DFT results

Calculations on ordered CuBS₀.₅Te₁.₅ in #5 with DFT (LDA) yield a formation energy from the elements of 0.03 eV/atom.
With DFT (r2SCAN), we obtain for Fe₆BP in #5 a net magnetic moment μ of 1.81 μ_B/atom.
Calculations on Ca2AgNpO6 in C2/m with DFT (r2SCAN) yield a formation energy relative to the convex hull of 58 meV per atom, an atomisation energy per atom of 5.46 eV/atom, a ρ of 5.96 g/cm3 and a ΔHf (incl. SOC) of -2.647 eV/atom.
Calculations on Tl2Ru2O7 in Fd-3m with DFT (r2SCAN) yield a number of electrons in occupied 6s states per Tl atom of 1.0, an occupied Tl 6s band centre relative to the VBM of -5.89 eV, a number of electrons in occupied 6p states per Tl atom of 0.7, an occupied Tl 6p band centre relative to the VBM of -4.68 eV, a number of electrons in occupied 4d states per Ru atom of 5.8 and an occupied Ru 4d band centre relative to the VBM of -3.88 eV.
Calculations on K₂BaRhO₄ in #119 with DFT (r2SCAN) yield a formation energy from the elements of -1.69 eV/atom.
With r2SCAN with HSE06 band edges, we obtain for Si on the B site (Si_B) in Sr₇Hf(BO₃)₆ in #148 an emission linewidth at 300 K for hole capture by the -1 charge state of 0.81 eV.
Calculations on the (33-1) surface of Li4ZnTeO6 in C2 with DFT (r2SCAN) yield a surface energy of 0.99 J m-2.
Calculations on Ba₆Sb₃O in #36 with r2SCAN+rVV10 yield a number of electrons in occupied 2p states per O atom of 5.3 and an occupied O 2p band centre relative to EF of -4.03 eV.
Calculations on Pd₂HfSn in #59 with DFT (r2SCAN) yield a number of electrons in occupied 4d states per Pd atom of 9.3, an occupied Pd 4d band centre relative to EF of -3.74 eV, a number of electrons in occupied 5d states per Hf atom of 2.9, an occupied Hf 5d band centre relative to EF of -3.02 eV, a number of electrons in occupied 5s states per Sn atom of 1.3 and an occupied Sn 5s band centre relative to EF of -8.45 eV.
Calculations on ordered AlAs₀.₅Sb₀.₅ in #31 with PET-MAD-S 1.6 (machine-learned potential) yield a polycrystalline shear modulus in the Voigt-Reuss-Hill approximation of 33.32 GPa, a Young's modulus (Voigt–Reuss–Hill average) of 83.84 GPa, a polycrystalline Poisson's ratio ν (Hill average) of 0.258, an empirically estimated Vickers hardness of 5.032 GPa, a polycrystalline longitudinal sound velocity of 5.059 km s⁻¹ and a S-wave velocity of the polycrystalline material of 2.889 km s⁻¹.
Calculations on Bi₂FeSnO₆ in #14 (at 300 K) with r2SCAN+U yield a cubic-to-harmonic force ratio in percent at classical thermal displacements of 16, a 100 × τ_4ph⁻¹/τ_total⁻¹ for heat-carrying modes of 24 and a coherence contribution to lattice thermal conductivity in percent of 30.
With learned potential, on a structure that it relaxed and DFT didn't, we obtain for ScAu₂Ga(001) in #38 (slab: large) a machine-learning force field (MLFF) adsorption energy ΔE_ads of H at a geometry relaxed only with the MLFF of -0.41 eV, a machine-learning force field (MLFF) adsorption energy ΔE_ads of S at a geometry relaxed only with the MLFF of -1.11 eV and an E_ads(H) − E_ads(S) from an MLIP (MLIP-relaxed structure, no DFT relaxation) of 0.70 eV.
Calculations on Cd₄GeSe₆ in #9 with r2SCAN+rVV10 yield a formation energy relative to the convex hull of 1 meV per atom, an atomisation energy per atom of 2.94 eV/atom and a ρ of 5.69 g/cm3. When it is measured, the density is 5.57 g/cm³ (monoclinic, directly measured density).
With r2SCAN+rVV10, we obtain for K₂TeS₂(221) in #36 a surface energy of 0.36 J m-2.
Calculations on the F-Y pair (F_O–Y_Zr) in ordered Hf₀.₅Zr₀.₅O₂ in #7 (an ordered alloy) with DFT (r2SCAN) yield a donor level (+/0) above Ev of -0.08 eV and a transition level (0/2-) above Ev of 4.60 eV.
With DFT (r2SCAN), we obtain for ScSnNbO₆ in #102 a max. EO coefficient rij of 4.07 pm/V, a max. electro-optic FOM (n³r) of 48.3 pm/V and a largest n³r divided by the dielectric constant along the field of 1.94 pm/V.
Calculations on GdHBr₂ in #194 with HSE06+D3(BJ) yield a bulk modulus B of 34 GPa.
With r2SCAN+rVV10, we obtain for C16H38I2N4O2 in P-1 a number of electrons in occupied 2p states per C atom of 2.9, an occupied C 2p band centre relative to the VBM of -5.21 eV, a number of electrons in occupied 1s states per H atom of 0.6, an occupied H 1s band centre relative to the VBM of -5.51 eV, a number of electrons in occupied 2p states per O atom of 5.0 and an occupied O 2p band centre relative to the VBM of -4.06 eV.
Calculations on Im3̄m Ta(110)/P4̄m2 Ga₂AsP(100) [zincblende (110)] with r2SCAN+rVV10 yield a closest atomic contact across the interface of 2.51 Å and a dipole-induced potential shift at the interface of 0.46 eV.
With hybrid DFT (HSE06), we obtain for the (110) surface of MoPAs in C2/m (11.8 Å film) (remark: doubtful: it includes the strain energy of another functional's geometry) a surface energy of 1.47 J m-2.
With DFT (r2SCAN), we obtain for CeY₂PuSe₄ in #10 a magnetization of 0.41 T and an electron spin polarisation at εF of 36 %.
Calculations on TiMo₃Si₂ in #42 with PET-MAD-S 1.6 (machine-learned potential) yield a formation energy from the elements of -0.47 eV/atom.
With DFT (r2SCAN), we obtain for Mg3RhIr2In3 in P-62m an imaginary part of the dielectric constant due to interband transitions at 0.5 eV of 24, an imaginary part of the dielectric constant due to interband transitions at 0.75 eV of 25, an imaginary part of the dielectric constant due to interband transitions at 1 eV of 34, an imaginary part of the dielectric constant due to interband transitions at 1.25 eV of 27, an imaginary part of the dielectric constant due to interband transitions at 1.5 eV of 16 and an imaginary part of the dielectric constant due to interband transitions at 2 eV of 15.
Calculations on LaInHgS₃ in #63 (+1% uniaxial strain along [100], other dimensions held) with DFT-PBEsol yield a me* of 0.48 m_e.